First-principles data

* double perovskite ReMnSr2O6: r2SCAN meta-GGA E above hull 0.0 meV atom⁻¹, cohesive energy Ec 5.64 eV atom⁻¹, N(EF) 0.20 per eV per atom, γ_band 4.8 mJ/(mol K²), density 6.78 g/cm³, ΔHf (incl. SOC) -2.499 eV atom⁻¹
* LaPd10Pt2 [Fmmm]: r2SCAN meta-GGA E above hull 38 meV atom⁻¹, cohesive energy Ec 4.62 eV atom⁻¹, N(EF) 1.13 per eV per atom, γ_band 34.6 mJ/(mol K²), density 12.2 g/cm³, ΔHf (incl. SOC) -0.293 eV atom⁻¹
* ZnCuRh2Sc4 [R-3m, no. 166]: r2SCAN meta-GGA E above hull 29 meV atom⁻¹, cohesive energy Ec 4.72 eV atom⁻¹, N(EF) 0.61 per eV per atom, γ_band 11.44 mJ/(mol K²), density 6.23 g/cm³
* Ga6Ni6Hf [Immm, no. 71]: r2SCAN meta-GGA E above hull 40 meV atom⁻¹, cohesive energy Ec 4.38 eV atom⁻¹, N(EF) 0.53 per eV per atom, γ_band 16.2 mJ/(mol K²), density 9.34 g/cm³, ΔHf (incl. SOC) -0.435 eV atom⁻¹